Calculated properties

formula & symmetry & theory & root-mean-square Fermi velocity [10⁵ m/s] & plasma frequency along a [eV] & plasma frequency along b [eV] & plasma frequency along c [eV] \\
\hline
monoclinic thallium calcium oxide Tl$_{3}$Ca$_{4}$O$_{9}$ & C2/m, no. 12 & r2SCAN & 1.22 & 0.53 & 0.57 & 1.24 \\
YScPo2 & P-3m1 & r2SCAN & 3.80 & 2.23 & 2.23 & 3.68 \\
LiY2Au6 & I4/mmm & r2SCAN & 7.40 & 4.57 & 4.57 & 4.72 \\
orthorhombic Y$_{3}$As$_{2}$Se & Immm, no. 71 & r2SCAN & 7.90 & 3.79 & 4.41 & 4.19 \\
orthorhombic Ni$_{2}$Ge & - & r2SCAN & 3.78 & 4.23 & 4.27 & 3.96 \\